{"formula": "CdSnSeTe", "sg": "Ima2, no. 46", "xc": "PBE", "conventional cell volume [Å³]": 471.7, "number of formula units Z": 4}